Calculated properties

| compound | space group | functional | proportion of the equilibrium crystal habit covered by {001} faces [%] |
|---|---|---|---|
| BiGa2Sb | I-42d | r2SCAN+rVV10 | 0.0 |